DFT results

We ran r2SCAN on C2FeO6Rb (space group R-3, #148) and found that its formation energy is -1.7 eV/atom.
We ran r2SCAN+U on La4Co4O11 (space group Pm) and found that its formation energy is -2.5 eV/atom.
We ran r2SCAN+rVV10 on BK2NaP2 (space group P4/mbm, #127) and found that its formation energy is -0.5 eV/atom.
We ran r2SCAN on CaPdTl (space group P-62m, #189) and found that its formation energy is -0.6 eV/atom.
When P2S6Si (space group R3, #146) is calculated with PBE, the formation energy is -0.3 eV/atom.
When Cu2S (space group C2, #5) (ISPIN = 1) is calculated with r2SCAN, the formation energy is -0.2 eV/atom. Measurements on Cu2S (α) find a formation enthalpy of -79.5 kJ/mol (298.15 K).
We ran r2SCAN+U on NiWO4 (space group P2/c) and found that its formation energy is -1.9 eV/atom. Experiment gives it a formation enthalpy of -1128 kJ/mol (298 K).
We ran r2SCAN+rVV10 on RhSc6Te2 (space group P-62m, #189) and found that its formation energy is -0.9 eV/atom.
We ran r2SCAN+rVV10 on Ag12SbSn3 (space group Pmm2, #25) (remark: doubtful: it includes the strain energy of another functional's geometry) and found that its formation energy is 0.0 eV/atom.
We ran PBE on Cs4MnPbTe4 (space group I222, #23) and found that its formation energy is -0.8 eV/atom.
We ran r2SCAN+rVV10 on Cl2O11Ti3W2 (space group P-1, #2) and found that its formation energy is -2.7 eV/atom.
When BaPd2Te2 (space group I4/mmm) is calculated with PBE, the formation energy is -0.8 eV/atom.
When vacancy-ordered double perovskite Br6Cs2Pt (space group Fm-3m, #225) is calculated with r2SCAN+rVV10, the formation energy is -1.2 eV/atom.
We ran r2SCAN+U on CrMoO6Sr2 (space group I4/m, #87) and found that its formation energy is -2.7 eV/atom.
When Ga2AlP2Sb (space group Cm) is calculated with PET-OMat-S+D3(BJ) (machine-learned potential), the formation energy is -0.3 eV/atom.
We ran r2SCAN+rVV10 on ClGaTe (space group P3m1, #156) and found that its formation energy is -0.8 eV/atom.
We ran r2SCAN+rVV10 on GeLaLiSe4 (space group Ama2, #40) and found that its formation energy is -1.3 eV/atom.
We ran PBEsol on AsInNV (space group P3m1, #156) (remark: doubtful) and found that its formation energy is -0.2 eV/atom.
We ran r2SCAN on AuGaMg (space group P-62m, #189) (ISPIN = 1) and found that its formation energy is -0.4 eV/atom.
We ran r2SCAN on BiNaO6Te2 (space group R3, #146) and found that its formation energy is -1.2 eV/atom.
When LuMo6S8 (space group R-3, #148) is calculated with r2SCAN, the formation energy is -1.0 eV/atom.
We ran PBEsol on AgRu2W (space group Fm-3m, #225) and found that its formation energy is 0.4 eV/atom.
When GeW3O8 (space group P3m1) is calculated with r2SCAN, the formation energy is -2.0 eV/atom.
We ran PBE on O3Sb2 (space group R-3m, #166) and found that its formation energy is -1.3 eV/atom. In experiments on O3Sb2 (phase not stated), the formation enthalpy is -699.2 kJ/mol, or -1.449 eV/atom (298 K).